Simulation summary

formula, symmetry, functional, density of states at the Fermi level [per eV per atom]
Ga₄Pt₃RhBa₂, No. 115, DFT-r2SCAN, 0.38
IrGa5, I4/mcm, DFT-r2SCAN, 0.32